Computed values

| Compound | Symmetry | Method | per-atom electron population of the occupied S(3p) states | Occupied S 3p band centre relative to EF [eV] |
|---|---|---|---|---|
| V4CNS2 | P-3m1 | r²SCAN | 4.6 | -5.13 |